First-principles data

compound, symmetry, theory, remark, result
LaCrOS2, "Pnma, No. 62", r2SCAN, -, unit-cell volume 353.6 Å³; number of formula units Z 4
Ni3Pt5P3, I41md, r2SCAN, -, volume of the conventional unit cell (44 atoms) 613.4 Å³
InBiS2, C2/m, PET-OMat-S (machine-learned potential), -, unit cell volume (16 atoms) 443.2 Å³
rhombohedral LaGaO3, R-3c, MACE-MPA-0+D3(BJ) (machine-learned potential), -, "conventional cell volume (hexagonal axes, Z = 6) 356.8 Å³; volume per atom 11.89 Å³"
trigonal Se, P3121, PBEsol+D3, doubtful: it relaxed to a cell whose proportions differ from the given one's by over 8%, unit-cell volume (3 atoms) 68.86 Å³
BaTiN2, P4/nmm, r2SCAN, -, cell volume (8 atoms) 127.7 Å³
Ag2Se3, "Immm, No. 71", r2SCAN, -, unit cell volume (Z = 2) 226.7 Å³
ordered Sr0.25Ca0.75Sb, "P-62m, No. 189", r2SCAN, -, volume of the unit cell (24 atoms) 814.8 Å³; volume per atom 33.95 Å³
α-quartz GeO2, -, vdW-DF-cx, -, volume of the unit cell 120.9 Å³; number of formula units Z 3; volume per atom 13.43 Å³
L12 Pt3Ga, -, r2SCAN, -, cell volume V 59.68 Å³; number of atoms in the cell 4
Co2PdNi9, "P4/mmm, No. 123", r2SCAN, -, cell volume 132.0 Å³; number of formula units Z 1
Nb4Mo2Si3Ge, "Amm2, No. 38", HSE06, -, unit cell volume 307.1 Å³; number of formula units Z 2